First-principles data

| formula | space group | functional | Gd 5d contribution to N(EF) in states per eV per Gd atom | Gd 4f contribution to N(EF) in states per eV per Gd atom | Ru 4d contribution to N(EF) in states per eV per Ru atom | Ge 4s contribution to N(EF) in states per eV per Ge atom | Ge 4p contribution to N(EF) in states per eV per Ge atom |
|---|---|---|---|---|---|---|---|
| Gd2Ru3Ge5 | Ibam | DFT-r2SCAN | 0.12 | 0.012 | 0.20 | 0.009 | 0.081 |